DFT results

1. SrPd4Si12 (Im-3): r²SCAN nearest neighbours (Si–Si) 2.36 Å, nearest neighbours (Pd–Si) 2.44 Å, nearest neighbours (Sr–Si) 3.27 Å
2. VS (P6₃/mmc, hexagonal), at 600 kelvin: r²SCAN median free path (heat carriers) 29 nm, median speed (heat carriers) 3.6 km/s, median lifetime (heat carriers) 7.1 ps
3. RhVSe4 (Cm): r2SCAN+rVV10 elastic constant (C46) -17.0 GPa
4. MgCo4Sn6 (I-42m): r²SCAN unscreened plasma energy of free electrons 2.79 eV, least unscreened plasma energy over polarisations 2.24 eV, lowest plasmon 15.10 eV, sunlight absorbed by an opaque piece 52 %, daylight through a 10 nm film 21 %, width of hyperbolic range 0.00 eV